Computed values

According to RPBE, the Ni8ZnSi2 (123) surface [Immm] has a DFT-RPBE adsorption energy Ead of molecularly adsorbed N2 of -0.54 eV.
According to RPBE, the (001) surface of CaLaCoNiAl4 [P21/m] has a DFT-RPBE adsorption energy Ead of molecularly adsorbed N2 of -0.51 eV.